Simulation summary

Compound, Space group, Case, Theory, Remark, Result
NbRu8, I4/mmm, -, PBEsol+DMFT, -, Sommerfeld coefficient 29.061 mJ/(mol K²)
Ni2RhZnC, P4/mmm, -, r2SCAN, -, E_hull 100 meV atom⁻¹; cohesive energy per atom 4.84 eV per atom; DOS at E_F 0.71 per eV per atom; unenhanced Sommerfeld coefficient γ 8.40 mJ/(mol K²); crystal density 8.81 g/cm3
Sn4BiSb3, Pm-3m, -, r2SCAN+rVV10, -, E_hull 28 meV atom⁻¹; cohesive energy per atom 3.08 eV per atom; DOS at E_F 0.45 per eV per atom; unenhanced Sommerfeld coefficient γ 8.48 mJ/(mol K²); crystal density 7.48 g/cm3; ΔH_f (incl. SOC) 0.024 eV per atom
Y2Ni12As7, P-6, -, r2SCAN, -, E_hull 0.0 meV atom⁻¹; cohesive energy per atom 4.56 eV per atom; DOS at E_F 0.51 per eV per atom; unenhanced Sommerfeld coefficient γ 25.4 mJ/(mol K²); crystal density 8.20 g/cm3
Ca2Ni6SiB, R-3m, -, r2SCAN, -, E_hull 51 meV atom⁻¹; cohesive energy per atom 4.63 eV per atom; DOS at E_F 0.45 per eV per atom; unenhanced Sommerfeld coefficient γ 10.5 mJ/(mol K²); crystal density 5.60 g/cm3
ZrMnGa2, P4/mmm, -, r2SCAN, -, E_hull 55 meV atom⁻¹; cohesive energy per atom 4.10 eV per atom; DOS at E_F 0.40 per eV per atom; unenhanced Sommerfeld coefficient γ 3.76 mJ/(mol K²); crystal density 7.03 g/cm3
Y3MgPt4Sb4, P-43m, -, r2SCAN, -, average linear CTE at 300 K 10.59 10⁻⁶/K; Grüneisen parameter at 300 K 1.933; molar heat capacity at constant pressure and 300 K 295.6 J/(mol K); standard entropy at 298.15 K 469.8 J/(mol K)
RuB, P63/mmc, -, PET-OMAD-S (machine-learned potential), -, lowest zone-centre optic mode frequency (negative when imaginary) 136.2 cm⁻¹; average linear CTE at 300 K 5.105 10⁻⁶/K; linear thermal expansion coefficient perpendicular to the c axis at 300 K 2.428 10⁻⁶/K; c-axis coefficient of thermal expansion (CTE) at 300 K 10.46 10⁻⁶/K; Grüneisen parameter at 300 K 1.413; molar heat capacity at constant pressure and 300 K 38.98 J/(mol K)
Ca3Fe4Sn13, Pm-3n, "double counting: fixed, bands: r2scan, kelvin: 600", r2SCAN+DMFT at 600 K with a fixed double counting, -, magnetic-ion contribution to the states at the poorer edge of the DMFT gap (0 if there is no gap or a wide band sets it) 0.00 %; electronic heat capacity coefficient by DMFT 108 mJ/(mol K²)
CaNi2Si2, I4/mmm, -, r2SCAN, -, E_hull 0.0 meV atom⁻¹; cohesive energy per atom 4.80 eV per atom; DOS at E_F 0.54 per eV per atom; unenhanced Sommerfeld coefficient γ 6.35 mJ/(mol K²); crystal density 4.69 g/cm3
Ti0.69Al0.25B0.06 amorphous alloy, -, -, r2SCAN, a learned potential made the glass; some cells are partly ordered, electronic density of states at the Fermi energy 0.93 per eV per atom; band-structure Sommerfeld coefficient γ_band 2.6 ×10⁻⁴ k_B/K per atom
a-Se0.86P0.14, -, -, r2SCAN+rVV10, a learned potential made the glass, S_vib at T = 300 K 5.03 k_B per atom; vibrational zero-point energy 28.5 meV atom⁻¹